ordered Ga0.5Al0.5Sb (P-4m2, No. 115) by DFT (PBEsol) → theoretical minimum direct energy gap 0.488 eV